Computed values

Crystal  Space group  System  Theory  HSE06 conduction band offset relative to CdTe for the most stable surface [eV]  HSE06 valence band offset (hole barrier) from CdTe at the most stable surface [eV]  HSE06 limiting barrier height for carriers from CdTe [eV]
vacancy-ordered double perovskite Cs2ZrBr6  Fm-3m  (111) surface, against: CdTe  band alignment (HSE06, as a correction to r²SCAN+rVV10)  1.05  1.22  1.05
Cu2Pb3Si2S8(001)  C2  against: CdTe  band alignment (HSE06, as a correction to r²SCAN+rVV10)  1.1  -0.6  -0.60